Calculations on a (001)-oriented surface of Y₅InSe₄ in I4/m, No. 87 (8.7 Å slab) with r²SCAN+D3(BJ)-ATM yield a D(E) averaged from about 0.2 eV below to about 0.2 eV above EF of 0.355 states/eV per atom.
Calculations on BaAuAs in P6₃/mmc, No. 194 with r²SCAN+rVV10 yield a square root of the per-axis mean-square displacement (MSD) of Ba at 298 K of 0.097 Å, a square root of the per-axis mean-square displacement (MSD) of Au at 298 K of 0.103 Å and a square root of the per-axis mean-square displacement (MSD) of As at 298 K of 0.098 Å.
With r²SCAN+rVV10, we obtain for I4/m Ti5Te4(110) on P42/nmc HfO2(001) (remark: this method failed a lab check: work of separation) a work of separation of 0.99 J m⁻².
With DFT (r2SCAN), we obtain for La₂Rh₆P in Fm3̄m, No. 225 a dω_max/dP of 4.2 cm-1/GPa, a −d ln ω_max/d ln V of 1.74, a minimum mode Grüneisen parameter for frequencies at or above 50 cm-1 of 1.0 and a bulk modulus of 157 GPa.
With DFT (r2SCAN), we obtain for Sc7Cu2Te2 in Imm2 a saturation magnetisation μ_0M_s of 0.093 T and a degree of spin polarisation at the Fermi energy of 19 %.
Calculations on Y₂AuB₂ in Cmmm, No. 65 with DFT (r2SCAN) yield an electric field gradient Vzz at Y of 6.12 ×10²¹ V/m², a η of the EFG at Y of 0.13 and a η of the EFG at B of 0.09.
Calculations on In₄AsP₃ in Amm2, No. 38 with an optimally tuned hybrid (PBE-based) yield a tuned short-range exact-exchange mixing parameter of 22.6 % and a second central moment of the Wannier function used in the tuning procedure of 3.54 Å².
With DFT (r2SCAN), we obtain for Lu₅Si₃B in P6₃/mcm, No. 193 a mean atomic volume of 20 Å^3/atom.
With DFT (r2SCAN), we obtain for Ti₄CoSb₂ in I4/mcm, No. 140 a shear elastic modulus of 64.2 GPa, a Young's modulus of 157 GPa, a Poisson's ratio σ of 0.22, a crystal density of 6.36 g/cm3, a bulk modulus (K) of 94.4 GPa and a universal anisotropy index (5G_V/GR + KV/KR − 6) of 0.06.
Calculations on Cd₄HgSTe₄ in R3m, No. 160 with Stillinger-Weber (force field) yield a lowest zone-center optical phonon frequency (negative if imaginary) of 28.99 1/cm.
With DFT (r2SCAN), we obtain for La₂HfRh₄Ge₃ in P4̄m2, No. 115 a K0 of 137 GPa.
With r²SCAN shifted to the HSE06 gap, we obtain for Ba₂NpO₄ in I4/mmm, No. 139 an ordinary index no at 589 nm (E ⊥ c) of 2.04 and a refractive index along the c axis at 589 nm of 2.07.